Computed values

PBEsol+DMFT predicts that Ti2Pt2InSb (I-42d) has a theoretical VBM–CBM gap of 0.67 eV.

evGW0@PBEsol gives C2H8ClNOPb (P-1) a theoretical VBM–CBM gap of 4.52 eV.

DD-RSH-CAM with spin-orbit coupling gives BiAsO4 (P21/m) a theoretical VBM–CBM gap of 5.50 eV.

PBEsol+D3(BJ) predicts that Na5PS (P4/mmm) has a theoretical VBM–CBM gap of 0.82 eV.

hybrid DFT (HSE06) gives Ce2Si2O7 (P21/c) a theoretical VBM–CBM gap of 4.36 eV.

Experiment gives ZnS (P63mc) a band gap of 3.91 eV (2H, 2 K, gap at Gamma). hybrid DFT (HSE06) gives 2H-ZnS (r²SCAN-relaxed geometry) a theoretical VBM–CBM gap of 3.43 eV.

DFT (r2SCAN) gives LuCr2Si2 (I4/mmm) a theoretical VBM–CBM gap of 0.00 eV.

hybrid DFT (HSE06) predicts that Sr2Sb (P4/nmm) has a theoretical VBM–CBM gap of 0.40 eV.

DD-RSH-CAM gives Bi2VSbO8 (I-4) (1:1 superlattice) a theoretical VBM–CBM gap of 4.18 eV.

hybrid DFT (HSE06) gives Ba2Zn(BO3)2 (R-3m) a theoretical VBM–CBM gap of 5.66 eV.

hybrid DFT (HSE06) gives Sr2CaAsN (P4/mmm) a theoretical VBM–CBM gap of 0.94 eV.

DFT (r2SCAN) gives FeIr5In4 (P4/mmm) a theoretical VBM–CBM gap of 0.00 eV.